Computed values

Nb6InSi in Pmna | anisotropic Eliashberg theory in r2SCAN | superconducting temperature by anisotropic Eliashberg theory in r2SCAN: 19.9 K
Al3FeSi2 in Pbcn, orthorhombic | anisotropic Eliashberg theory in r2SCAN | superconducting temperature by anisotropic Eliashberg theory in r2SCAN: 2.2 K
Sc5Ge2Bi2 in Cmce, orthorhombic | anisotropic Eliashberg theory in r2SCAN | superconducting temperature by anisotropic Eliashberg theory in r2SCAN: 0.0 K